Simulation summary

[HSEsol] Rb2ZnSb2Te5 (#11): volume = 35.2 Å³ per atom
[r²SCAN+rVV10] CaSb2F8 (#12), V_F (q = 0), under F-rich conditions, 4i site with fractional coordinates 0.39, 0, 0.08: unrelaxed formation energy = 5.10 eV, change of net moment = 1 μB
[r²SCAN+rVV10] PtGeS4 (#12): hole density of states mass = 1.7 m_e, effective density of valence states at 300 K = 5.6e+19 per cm³, distance to the next valence band = 0.17 eV
[RPBE] Heusler Ni2NbGa (Fm-3m), (110) surface: adsorption energy of N by RPBE = -1.77 eV, adsorption energy of O by RPBE = -1.65 eV, adsorption energy of N less that of O by RPBE = -0.124 eV